Simulation summary

We ran r2SCAN+rVV10 on the Pd(111)/1L-SnSe2 contact and found that its unrelaxed work of separation is 2.044 J/m², its spacing is 2.062 Å, its work function of the contact is 5.275 eV and its change of vacuum level on adding the sheet is -0.107 eV.
We ran r2SCAN+rVV10 on the Cr(110)/1L-HfS2 contact and found that its unrelaxed work of separation is 2.291 J/m², its spacing is 1.882 Å, its work function of the contact is 4.968 eV and its change of vacuum level on adding the sheet is 0.081 eV.
When the In(001)/1L-WSi2N4 contact is calculated with r2SCAN+rVV10, the unrelaxed work of separation is 0.293 J/m², the spacing is 3.559 Å, the work function of the contact is 4.052 eV and the change of vacuum level on adding the sheet is -0.308 eV.
When monolayer SnO on Ru(0001) is calculated with r2SCAN+rVV10, the unrelaxed work of separation is 1.989 J/m², the spacing is 2.414 Å, the work function of the contact is 5.166 eV and the change of vacuum level on adding the sheet is -1.226 eV.